First-principles data

Within DFT-r2SCAN, a dilute Sn solute in L12 Pt3Fe [Pm-3m, cubic] (remark: it replaces Fe) is found to have an enthalpy of solution at saturation of 0.26 eV and a volume change of the host lattice of 6.9 Å³ per solute atom.

Ni on Te's site in CaTe2O5 [P21/c] (site 4e at 0.35 0.14 0.49) was studied in DFT-HSE06, where its (2+/+) double donor level above the valence band equals 0.12 eV, its (2+/+) double donor level below the conduction band equals 4.60 eV, its (+/-) transition level above the valence band equals 1.53 eV, its (+/-) transition level below the conduction band equals 3.18 eV, its (-/2-) double acceptor level above the valence band equals 1.89 eV and its (-/2-) double acceptor level below the conduction band equals 2.82 eV.

U2LiNaS5 [I4/m, tetragonal] was studied in DFT-r2SCAN, where its average volume per atom equals 22.2 A^3/atom.

Within r²SCAN+rVV10, Sn3SrSe4 [Cmmm, orthorhombic] is found to have a PDOS(EF) of strontium 4d orbitals per eV per atom of Sr of 0.00, a PDOS(EF) of tin 5s orbitals per eV per atom of Sn of 0.001, a PDOS(EF) of tin 5p orbitals per eV per atom of Sn of 0.003 and a PDOS(EF) of selenium 4p orbitals per eV per atom of Se of 0.001.

LaCsSe2O8 [P-3m1, trigonal] was studied in BEEF-vdW, where its CBM effective mass equals 0.93 m0.

ordered Si2.5Ge0.5P4 [R-3m, rhombohedral] was studied in WC, where its E_form equals 0.01 eV per atom.

AuMnRbS2 [Cmme, orthorhombic] was studied in r²SCAN+rVV10, where its n-type DOS effective mass equals 0.62 m0, its 300 K effective density of conduction-band states NC equals 1.2e+19 cm^-3, its ΔE to next CB (same spin) equals 0.05 eV, its hole effective mass equals 0.87 m0, its density of states effective mass of holes equals 2.3 m0 and its effective density of states for holes at room temperature equals 8.9e+19 cm^-3.

Within DFT-r2SCAN, Rb3GdF6 [C2] is found to have a Vzz(Gd) of -3.80 ×10²¹ V/m², a (Vxx − Vyy)/Vzz at the Gd site of 0.30, a magnitude of the Gd quadrupole coupling constant of 117 MHz and a highest Gd NQR frequency of 59.2 MHz.